Computed values

We ran PBEsol on SrZn2GaGe (space group Fmm2) (remark: doubtful: it relaxed to a cell whose proportions differ from the given one's by over 8%) and found that its unit-cell volume (Z = 4) is 390.3 Å³ and its volume per atom is 19.52 Å³.

We ran PBE on PbBeSiO4 (space group P1) and found that its conventional cell volume (Z = 1) is 92.40 Å³ and its volume per atom is 13.20 Å³.

When Ta3Co2Au3 (space group P2/m) is calculated with r²SCAN, the unit-cell volume is 257.0 Å³ and the number of atoms in the cell is 16.

When Ga5P3As2 (space group C2) is calculated with PBEsol, the unit cell volume is 421.4 Å³ and the number of formula units Z is 2.